Simulation summary

LaPtSnSi (P2_1/m) by r2SCAN → calculated band gap 0.00 eV
2-manganese tetraphosphide (P-1) by r2SCAN → elastic constant (C24) -3.9 GPa, elastic constant (C25) 15.4 GPa, elastic constant (C26) 3.9 GPa, elastic constant (C34) -14.6 GPa, elastic constant (C35) -19.9 GPa, elastic constant (C36) -4.3 GPa
InSbSeS2 (P21/m) by r2SCAN+rVV10 shifted to the HSE06 gap → calculated onset above band gap 0.19 eV, onset of direct absorption at 10 per μm 2.02 eV, efficiency of an ideal solar cell 0.5 μm thick by direct absorption 21.6 %
Sr2AuRhO6 (C2/m) by PBEsol+U → static permittivity 18.1
Y3Se2S2 (C2/m) by r2SCAN+rVV10 → resistivity times mean free path along worst axis 44.0 ×10⁻¹⁶ Ω m²
zircon-type scandium orthovanadate, v(Sc) defect by r2SCAN with HSE06 band edges → transition level above valence band (+1/-1) 1.20 eV, transition level below conduction band (+1/-1) 2.96 eV, transition level above valence band (-1/-3) 1.62 eV, transition level below conduction band (-1/-3) 2.54 eV
Sm2Si2O7 (P21/c) by r2SCAN → bulk modulus 115 GPa
Au7Zn2 (P-3m1) by r2SCAN → states at Fermi level with spin-orbit coupling 0.29 per eV per atom